Calculated properties

When a missing O atom in ZrK2Ge2O7 (C2/c) (site 4e, (x, y, z) = (0, 0.14, 0.25), μ limit with the lowest defect E_form) is calculated with r2SCAN with HSE06 band edges (remark: further charges may be stable), the formation energy at the VBM for charge state +2 is -4.93 eV and the formation energy at the VBM for charge state 0 is 0.52 eV. When ordered Mg0.5Zn0.5Te (I-42d) ((110) in-plane biaxial strain of +1%) is calculated with PET-OMAD-S (machine-learned potential), the lowest Γ-point phonon frequency excluding acoustic modes (imaginary reported as negative) is 51.47 cm^-1. When NpCu2CeO2S2 (P4mm) is calculated with r2SCAN, the opposite-spin valence band edge below the VBM is 1.34 eV and the energy of the other spin channel's band edge above the conduction band minimum is 0.40 eV. We ran HSE06 on PbTlLiO4 (Imma) and found that its theoretical smallest direct gap is 1.96 eV, its theoretical band gap including spin-orbit coupling is 1.96 eV and its theoretical smallest direct gap including spin–orbit coupling (SOC) is 1.96 eV.